{"formula": "CdZn7Sn8As16", "sg": "I-4", "xc": "HSEsol", "calculated band gap [eV]": 0.66}
{"formula": "Pt2Ni5Fe4", "sg": "C2/m, no. 12", "xc": "r2SCAN", "site moments (Pt) [μB]": 0.33}
{"formula": "RbLiSi2O5", "sg": "P21", "xc": "r2SCAN", "energy of formation [eV per atom]": -2.81}
{"formula": "TiBaLi2O4", "sg": "I-42m, no. 121", "case": "neutral antisite Ti on the Li sublattice (Ti_{Li}), 32-atom cell, chemical potentials of the pure elements", "xc": "MACE-MPA-0 (machine-learned potential)", "defect formation energy [eV]": 1.83}